Boltzmann equation in the hybrid HSE06, with Rh's mass set to 45 predicts that NiRhTeO6 (space group P42nm) (temperature: 300, mass of: Rh, mass: 45.0) (remark: without scattering by spins) has an average lattice thermal conductivity at room temperature from the Boltzmann transport equation (HSE06, mass of one element changed) of 28.30 W m-1 K-1, a lattice thermal conductivity along the most conductive direction at room temperature from the Boltzmann transport equation (HSE06, atomic mass of one element changed) of 32.39 W m-1 K-1, a HSE06 Boltzmann-transport lattice thermal conductivity κl along the poorest-conducting direction at room temperature after mass substitution on one element of 26.26 W m-1 K-1, a phonon thermal conductivity anisotropy (highest/lowest direction) at room temperature from the Boltzmann equation in HSE06, with mass substitution on one element of 1.23, a directionally averaged lattice thermal conductivity of the isotopically pure crystal at room temperature from the Boltzmann transport equation using HSE06, with an altered atomic mass for one element of 29.17 W m-1 K-1 and a lattice thermal conductivity along the a axis at room temperature from the Boltzmann transport equation using HSE06, with the mass of one element altered of 26.26 W m-1 K-1.

r2SCAN gives TiO₂ (space group P3₁21, no. 152) an elastic stiffness C11 of 25.5 GPa, an elastic stiffness C12 of 2.2 GPa, an elastic stiffness C13 of -4.3 GPa, an elastic stiffness C33 of 28.0 GPa, an elastic stiffness C44 of 13.0 GPa and an elastic stiffness C14 of -8.2 GPa.

r²SCAN with HSE06's shift predicts that Bi₂O₃-PbO-TeO₂ glass (36.9 mol% PbO and 19 mol% Bi₂O₃, balance TeO₂) (remark: a learned potential made the glass) has a calculated Tauc gap energy ET of 3.22 eV and a n (λ = 633 nm) of 2.253.

r²SCAN+rVV10 predicts that Al₂TlKBr₈ (space group R3̄, no. 148) has an energy above hull (E_hull) of 16 meV per atom, a cohesive energy of 3.26 eV per atom, a volumetric mass density of 3.91 g/cm3 and a formation energy E_f calculated with spin–orbit coupling (SOC) of -1.355 eV per atom.

r2SCAN gives Hg₆MgSe₆Te (space group R3m, no. 160) a minimum optical phonon frequency ω_min at the Γ point (imaginary modes negative) of 13.43 1/cm, a Tr(κL)/3 at room temperature of 0.655 W m-1 K-1, a κ_lat ⊥ c at room temperature of 0.696 W m-1 K-1, a c-axis κ_lat at room temperature of 0.572 W m-1 K-1 and an average lattice thermal conductivity of the isotopically pure crystal at room temperature of 0.657 W m-1 K-1.

HSE06 gives sulfur on the oxygen site (S_O) in In₀.₄O₀.₆ glass (remark: this method missed its lab check; a learned potential made the glass; often inside a band) a site-to-site standard deviation of the vertical transition level (+1 → +2) relative to the valence band maximum of 0.34 eV and a site-to-site standard deviation of the vertical transition level (+1 → 0) relative to the valence band maximum of 0.18 eV.

r2SCAN predicts that Al₂Pd₆Ni (space group Fmmm, no. 69) (remark: metallic, and in good metals electrons carry most of the heat) has a Pugh ratio (K/G) of 2.95, a longitudinal acoustic velocity of 5.02 km s⁻¹, a transverse speed of sound of 2.43 km s⁻¹, an average sound velocity of 2.73 km s⁻¹, a Debye temperature θD of 337 K and a minimum lattice thermal conductivity of 0.94 W m-1 K-1.

SevenNet-l3i5 (machine-learned potential) gives Hf₂CO (space group I4₁/amd, no. 141) an average volume per atom of 12.0 Å^3/atom.

r2SCAN predicts that the 121Sb Mössbauer parameters of CuNiBaSb₂ (space group I4̄m2, no. 119) has a δIS (Sb, rel. to InSb) of 0.69 mm/s, a quadrupolar coupling constant at the Sb nucleus of -10.10 mm/s, an antimony electric field gradient (Vzz) of 23.0 ×10²¹ V/m² and a ηQ(Sb) of 0.10.

r2SCAN predicts that δ-HgTi₃ (space group Pm3̄m, no. 221) has a formation energy from the elements of -0.11 eV per atom.

r²SCAN+rVV10 predicts that OsTlNaBr₆ (space group P3̄1c, no. 163) has an energy above hull (E_hull) of 75 meV per atom, a cohesive energy of 3.02 eV per atom, a volumetric mass density of 5.24 g/cm3 and a formation energy E_f calculated with spin–orbit coupling (SOC) of -0.673 eV per atom.

r²SCAN+rVV10 gives BeCu₂SiTe₄ (space group I4̄2m, no. 121) a % change in a per 1% change in cell volume of 0.35 and an axial strain εc (%) at a volume strain of 1% of 0.31.